1. CoLa on amorphous SiO2: r²SCAN (remark: a learned potential made the glass) metal gate effective work function 2.90 eV, work function Φ of the detached electrode 2.62 eV, unrelaxed W_sep 2.03 J m-2
2. amorphous ZrO2–crystalline MoTaC2 interface, interfacial oxygen 4.5 nm⁻²: r²SCAN (remark: a learned potential made the glass; this method failed its lab check) metal gate effective work function 3.942 eV
3. amorphous Al2O3–Ga interface: r²SCAN (remark: a learned potential made the glass; this method failed a lab check: effective work function on HfO₂) metal gate effective work function 3.983 eV
4. crystalline NiW on amorphous HfSiO4: r²SCAN (remark: a learned potential made the glass; this method failed its lab check) metal gate effective work function 4.393 eV
5. amorphous ZrO2–crystalline IrPt interface, interfacial oxygen 4.5 nm⁻²: r²SCAN (remark: a learned potential made the glass; this method failed its lab check) metal gate effective work function 5.653 eV
6. amorphous Al2O3–largely disordered BaTi interface, interfacial oxygen 7 nm⁻²: r²SCAN (remark: a learned potential made the glass; this method failed its lab check) metal gate effective work function 3.335 eV
7. amorphous Al2O3–crystalline Ru3Ti interface, interfacial oxygen 7 nm⁻²: r²SCAN (remark: a learned potential made the glass; this method failed its lab check) metal gate effective work function 5.195 eV
8. amorphous ZrO2–PbW interface: r²SCAN (remark: a learned potential made the glass; this method failed a lab check: effective work function on HfO₂) metal gate effective work function 4.209 eV